DFT results

Crystal & Symmetry & Case & Theory & CBM depth below vacuum [eV] \\
\hline
In2TeS4 & I4/m & (101) surface, ending in S over In, S and Te, from the bulk band edges & r2SCAN+rVV10 & 4.26 \\
BiMg$_{2}$O$_{2}$(PO$_{4}$) & Cmcm & (110) facet, outermost layer MgO, subsurface 2 O, from the bulk band edges & HSE06 & 2.31 \\
Sr5Sn2 & - & (001) film, about 8 Å thick, with Pb for the outermost Sn & HSEsol & 2.87 \\
NbIrS$_{4}$(013) surface & Pmn2$_{1}$ & outermost layer S, subsurface S (out of IrS$_{2}$), half a plane of S, Nb (out of Nb$_{2}$S), S, IrS, NbS and S, from the bulk band edges & HSE06 & 5.47 \\
tetragonal CsAuI$_{3}$ perovskite(101) surface & - & outermost layer half a plane of Cs, subsurface I, from the bulk band edges & r2SCAN+rVV10 & 4.92 \\
PtGeTe & Pca21 & (010) surface, 6.3 Å film & r2SCAN & 4.63 \\
Sn$_{4}$Se$_{3}$Te & - & two-dimensional crystal, both in-plane lattice constants changed by +0.75% & SCAN+rVV10 & 3.37 \\
α-PbO2-type MgF$_{2}$(110) surface & - & outermost layer F, subsurface Mg, from the bulk band edges & HSE06 & 0.63 \\
Rb$_{2}$AgTaS$_{4}$(010) surface & Fddd & 16.9 Å slab & HSEsol & 2.72 \\
Ca7NbSi2N9 & P21/m & (111) surface, ending in N over 5 Ca, from the bulk band edges & HSE06 & 0.44 \\
CuAlTe$_{2}$ & Pm & two-dimensional crystal, 3 ML & rVV10 & 3.79 \\
Y2Mo3O12 & Pba2 & (001) surface, ending in O over Mo and 2 O, from the bulk band edges & HSE06 & 4.79 \\
alpha-Li$_{3}$AlH$_{6}$(11$\bar{2}$0) surface & - & outermost layer half a plane of Li, subsurface 2 H, from the bulk band edges & HSE06 & 0.47 \\
MgZrN$_{2}$ & - & film with its surfaces parallel to the (001) planes, ~11 Å slab cut parallel to {11-20} of the hexagonal parent structure, with Ca occupying the outermost Mg sites & SCAN+rVV10 & 1.60 \\
BaLa$_{2}$PdO$_{5}$(101) surface & P4/mbm & outermost layer La, subsurface 2 O, from the bulk band edges & r2SCAN & 1.05 \\
Ag$_{3}$MnF$_{7}$ & - & film with its surfaces parallel to the (010) planes, approximately 11 Å thick, indexed in the ordered unit cell, with Na on the outermost Ag sites & r2SCAN & 4.38 \\